Computed values

PBEsol run on SrGaAl2As (P3m1) finished: cell volume = 115.9 Å³, number of formula units Z = 1
SOGGA run on Au2ScMg (Fm-3m, No. 225) finished: cell volume V (Z = 4) = 285.6 Å³
N12 run on In6PBi2Sb3 (Cm, No. 8) finished: cell volume V = 822.9 Å³, number of formula units Z = 2, volume per atom = 34.29 Å³
BEEF-vdW run on Al4WTi3 (C2, No. 5) finished: cell volume (Z = 2) = 254.8 Å³, volume per atom = 15.93 Å³